HSE06 run on Sc2NiAlO6 (scandium nickel aluminum oxide) (R3, no. 146) (remark: another spin order may be lower) finished: total magnetization = 1.0 μB per formula unit
PBEsol run on Ir-Co-Ni compound Ir3Co4Ni (P4mm, no. 99) (remark: another spin order may be lower) finished: total magnetization = 5.44 μB per formula unit
r2SCAN+rVV10 run on HgBS (R-3m, no. 166) finished: total magnetization = 0.00 μB per formula unit
r2SCAN+rVV10 run on In2Nb3S6 (indium niobium sulfide) (R32, no. 155) finished: total magnetization = 0.00 μB per formula unit
r2SCAN run on K2Np3O10 (potassium neptunium oxide) (I4/mmm, no. 139) finished: total magnetization = 0.00 μB per formula unit
r2SCAN run on Zr3MgCN3 (Pm-3m, no. 221) finished: total magnetization = 0.00 μB per formula unit
PBE run on MgCd2MnS4 (Pm) (remark: another spin order may be lower) finished: total magnetization = 5.00 μB per formula unit
PBEsol run on FeCoPb (P63/mmc) (remark: another spin order may be lower) finished: total magnetization = 3.35 μB per formula unit
r2SCANh run on K2C2O5 (C2, no. 5) finished: total magnetization = 0.00 μB per formula unit
HSE06 run on Mg4MnCd3S4Te4 (Cm) (remark: another spin order may be lower) finished: total magnetization = 5.00 μB per formula unit
LDA+U run on TaVO4 (tantalum vanadium oxide) (Cmmm, no. 65) (remark: not the ground state) finished: total magnetization = 0.00 μB per formula unit
r2SCAN run on Mn4N3 (manganese nitride) (I4/mmm, no. 139) finished: total magnetization = 0.8 μB per formula unit
rev-vdW-DF2 run on HfTe3 (hafnium telluride) (P2_1/m, no. 11) finished: total magnetization = 0.00 μB per formula unit
HSE06 run on Cs5GeBi2As (Pnma) finished: total magnetization = 0.00 μB per formula unit
r2SCAN run on Zr-Mo-Al compound Zr2MoAl3 (R-3m, no. 166) (remark: the magnetic order is undecided) finished: total magnetization = 0.34 μB per formula unit
r2SCAN+SOC run on Ni-Fe-Al compound Ni2FeAl (Fm-3m, no. 225) finished: total magnetization = 3.63 μB per formula unit
r2SCAN run on C15 MgZn2 (Fd-3m) finished: total magnetization = 0.00 μB per formula unit
r2SCAN+U run on Fr2MoF5 (francium molybdenum fluoride) (P4/mmm, no. 123) finished: total magnetization = 0.00 μB per formula unit
HSE06 run on HfVO4 (hafnium vanadium oxide) (P2_1/c, no. 14) finished: total magnetization = 1.00 μB per formula unit
r2SCAN run on NaScF4 (P1) finished: total magnetization = 0.00 μB per formula unit
r2SCAN run on Li2IrAl2 (R-3m) finished: total magnetization = 0.00 μB per formula unit
vdW-DF3-opt2 run on 6R-PbI2 (R-3m) finished: total magnetization = 0.00 μB per formula unit
LDA run on V-Mn-Sn compound V3Mn3Sn2 (Pm, no. 6) (remark: doubtful; another spin order may be lower) finished: total magnetization = 4.21 μB per formula unit
r2SCAN+U run on SnCuTeO6 (C2/c, no. 15) finished: total magnetization = 0.00 μB per formula unit
r2SCAN run on Nb2V5W2 (P-1) finished: total magnetization = 0.00 μB per formula unit
HSE06 run on Fe2Ba2OS2F2 (I4/mmm, no. 139) (remark: other calculations of this phase find no net moment) finished: total magnetization = 8.00 μB per formula unit
r2SCAN+rVV10 run on Al2MgTe3Se (R3m, no. 160) finished: total magnetization = 0.00 μB per formula unit
PBEsol+SOC run on Gd3C (gadolinium carbide) (Immm, no. 71) (remark: another spin order may be lower) finished: total magnetization = 22.60 μB per formula unit
PBEsol run on CaCdPb2 (P4/mmm) finished: total magnetization = 0.00 μB per formula unit
r2SCAN run on ScZrCdB3 (scandium zirconium cadmium boride) (P-3m1, no. 164) finished: total magnetization = 0.00 μB per formula unit
rev-vdW-DF2 run on SrPtN (strontium platinum nitride) (P4/mmm, no. 123) finished: total magnetization = 0.00 μB per formula unit
r2SCAN run on Yb-Ni-Ga compound Yb2NiGa (Amm2, no. 38) finished: total magnetization = 0.00 μB per formula unit